Formula	Symmetry	Functional	Result
TlGaTe2 (thallium gallium telluride)	I4/mcm, tetragonal	RPBE	volume of the unit cell 562.2 Å³; number of atoms in the cell 16
indium selenide In6Se5	C2/m, monoclinic	HSE06 hybrid DFT	cell volume 583.2 Å³; number of atoms in the cell 22
K2InFeF6	Fm-3m	PBE+U	volume of the conventional unit cell 738.0 Å³; number of formula units Z 4
LuAg4In intermetallic	F-43m, cubic	r2SCAN meta-GGA	cell volume 470.6 Å³; number of atoms in the cell 24
zirconium platinum germanide ZrPtGe	F-43m, cubic	r2SCAN meta-GGA	conventional cell volume (Z = 4) 234.8 Å³
lanthanum palladium antimonide La2Pd2Sb	P4/mbm, tetragonal	r2SCAN meta-GGA	cell volume 247.4 Å³; number of formula units Z 2
tantalum chromium silicide Ta2Cr4Si5	Ibam, orthorhombic	r2SCAN meta-GGA	conventional cell volume 570.7 Å³; number of atoms in the cell 44
scandium gallium nitride Sc3GaN4	C2/c, monoclinic	r2SCAN meta-GGA	cell volume 352.3 Å³; number of formula units Z 4